{"formula": "Ba2EuNbO6", "sg": "Fm-3m", "xc": "r2SCAN", "remark": "has imaginary modes", "lowest phonon frequency ω_min (imaginary shown as negative) [cm-1]": -112, "ω_max [cm-1]": 799}
{"formula": "LaN3Y2", "sg": "C2/m", "xc": "r²SCAN+SOC", "remark": "The undoped crystal's own electrons and holes change the coefficient by 10 μV/K or more up to 10¹⁸ per cm³ at 600 K and up to 10¹⁹ at 900 K, and the second set's often at heavier doping and lower temperature too. Those values, of which some even have their sign reversed, hang on the gap, and on giving electrons and holes the same relaxation time. r2SCAN usually makes a gap too narrow. HSE06 gives these bands a gap of 1.04 eV", "intrinsic σ/τ along the most conductive axis at 300 K [×10¹⁸ per Ω m s]": 4e-05, "intrinsic σ/τ along the most conductive axis at 600 K [×10¹⁸ per Ω m s]": 0.045, "intrinsic σ/τ along the most conductive axis at 900 K [×10¹⁸ per Ω m s]": 0.61, "σ2/τ (undoped, 300 K) [×10¹⁸ per Ω m s]": 3.9e-05, "σ2/τ (undoped, 600 K) [×10¹⁸ per Ω m s]": 0.043, "σ2/τ (undoped, 900 K) [×10¹⁸ per Ω m s]": 0.61}
{"formula": "InNaSe2", "sg": "R-3m", "case": "positive charge carriers (holes)", "xc": "r²SCAN+SOC", "thermoelectric power at 900 K and a carrier density of 1e+18 cm⁻³ [μV K⁻¹]": 798, "thermoelectric power at 900 K and a carrier density of 1e+19 cm⁻³ [μV K⁻¹]": 604, "thermoelectric power at 900 K and a carrier density of 1e+20 cm⁻³ [μV K⁻¹]": 407, "thermoelectric power at 900 K and a carrier density of 1e+21 cm⁻³ [μV K⁻¹]": 214}
{"formula": "F4LiNaZn", "sg": "Cmcm", "xc": "r2SCAN", "distance to the convex hull [meV per atom]": 80, "energy of cohesion [eV per atom]": 3.90, "density ρ [g/cm3]": 3.27}
{"formula": "platinum diphosphide (100)/lanthanum yttrium oxide (100) junction", "xc": "r²SCAN+rVV10 with HSE06 band edges", "hole barrier from the film into the substrate [eV]": 2.53, "electron barrier from the substrate into the film [eV]": -2.07}
{"formula": "Ni3O16P4Sn", "sg": "Pm", "xc": "r²SCAN+U", "modulus of rigidity [GPa]": 54.2, "modulus of elasticity [GPa]": 127, "Poisson ratio (ν)": 0.17, "density ρ [g/cm3]": 4.21, "bulk modulus [GPa]": 63.6, "universal anisotropy index A^U": 0.19}
{"formula": "Au2Ti", "sg": "I4/mmm", "xc": "r²SCAN+rVV10", "site-resolved spin magnetic moment of Ti [μ_B]": 0.61}
{"formula": "Mg6S8Zr", "sg": "Fm-3m", "case": "positive charge carriers (holes)", "xc": "r²SCAN+SOC", "thermoelectric power at 300 K and a carrier density of 1e+18 cm⁻³ [μV K⁻¹]": 637, "thermoelectric power at 300 K and a carrier density of 1e+19 cm⁻³ [μV K⁻¹]": 440, "thermoelectric power at 300 K and a carrier density of 1e+20 cm⁻³ [μV K⁻¹]": 248, "thermoelectric power at 300 K and a carrier density of 1e+21 cm⁻³ [μV K⁻¹]": 95}
{"formula": "CaGa2O7Sb2", "sg": "R32", "xc": "r2SCAN", "ω_max [cm-1]": 895, "maximum ωLO(Γ) [cm-1]": 895, "average phonon frequency [cm-1]": 336, "Debye temperature from the mean phonon frequency [K]": 644, "max. phononic bandgap width [cm-1]": 207, "phonon zero-point energy EZP [meV per atom]": 62.4}
{"formula": "C10H18O4Pb", "sg": "P-1", "xc": "r²SCAN+rVV10", "elastic tensor component C24 [GPa]": 0.0, "elastic tensor component C25 [GPa]": -0.1, "elastic tensor component C26 [GPa]": 1.0, "elastic tensor component C34 [GPa]": 0.1, "elastic tensor component C35 [GPa]": 1.4, "elastic tensor component C36 [GPa]": -1.6}
{"formula": "ThZr5C3N3", "sg": "P21/m", "xc": "r2SCAN", "volume [Å³/atom]": 13.5}
{"formula": "Li11O6", "sg": "P6_3/mmc", "xc": "r2SCAN", "calculated Eg [eV]": 1.36}
{"formula": "melt-quenched amorphous Si3N4", "case": "Pb at the Si position, mean of the individual site values", "xc": "HSE06", "remark": "this method missed its lab check in oxides; a learned potential made the glass; only 2 of 6 sites gave a value", "E_vert(+1→0) referenced to the valence band maximum [eV]": 1.77, "vertical transition level (+1 → 0), depth below the conduction band minimum [eV]": 2.28}
{"formula": "Cu5La12Sn", "sg": "Immm", "case": "tin-119 Mössbauer spectra", "xc": "r2SCAN", "chemical isomer shift of tin relative to SnO2 or CaSnO3 [mm/s]": 1.82, "Sn quadrupole splitting [mm/s]": 0.72, "Vzz(Sn) [×10²¹ V/m²]": -8.58, "quadrupole asymmetry parameter for tin": 0.22}
{"formula": "Co4Fe3Si", "sg": "Im-3m", "xc": "phonons alone in PBEsol, with the spins held in order, at 300 K", "ρph(300 K) [μΩ-cm]": 9.48, "electronic mean free path ℓ (300 K, phonon scattering only) [nm]": 16.9}
{"formula": "CoGa4", "sg": "Im-3m", "xc": "r2SCAN", "modulus of rigidity [GPa]": 50.5, "modulus of elasticity [GPa]": 128, "Poisson ratio (ν)": 0.27, "density ρ [g/cm3]": 6.73, "bulk modulus [GPa]": 93.0, "universal anisotropy index A^U": 0.01}
{"formula": "Ag2Ba2Pd", "sg": "C2/m", "xc": "r2SCAN", "CIELAB lightness": 72, "CIE a*": 3, "CIE 1976 b* coordinate": 4, "CIELAB chroma C*": 5}
{"formula": "C6Cs", "sg": "P6_3/mmc", "xc": "r2SCAN", "average Cs Bader charge [e]": 0.67, "average C Bader charge [e]": -0.11}
{"formula": "AgAuZr", "sg": "Imm2", "xc": "r2SCAN", "Vzz(Zr) [×10²¹ V/m²]": -1.70, "quadrupole asymmetry parameter for zirconium": 0.99, "modulus of the zirconium nuclear quadrupole coupling e²Qq/h [MHz]": 7.22, "position of the highest-frequency peak in the zirconium NQR spectrum [MHz]": 1.91, "Vzz(Ag) [×10²¹ V/m²]": -1.02}
{"formula": "Ba3O7U2", "sg": "C2", "xc": "r²SCAN+U", "local magnetic moment on U [μ_B]": 1.64}
{"formula": "melt-quenched amorphous Ge–As–Se–S (27 at.% Ge, 31 at.% As, 15 at.% Se and 27 at.% S)", "xc": "r²SCAN with HSE06's shift", "remark": "a learned potential made the glass; this method failed a lab check: Tauc gap, between like materials", "calculated E_Tauc [eV]": 1.211}
{"formula": "C16H16ClNO4", "sg": "Cc", "xc": "r²SCAN+rVV10 shifted to the HSE06 gap", "RI (long-wavelength limit)": 1.75, "high-frequency dielectric constant": 3.06, "optical constant n at 589 nm": 1.81, "optical anisotropy Δn in the long-wavelength limit": 0.264, "optical birefringence at 589 nm": 0.319, "V-number": 16}
{"formula": "In8MgPd6", "sg": "R-3", "xc": "r2SCAN", "bandwidth of hyperbolic dispersion [eV]": 0.00, "average interband dielectric loss factor ε″ over the 800–2500 nm band": 19}
{"formula": "Ag8BiZn4", "sg": "I4/mmm", "xc": "r2SCAN", "calculated Eg [eV]": 0.00}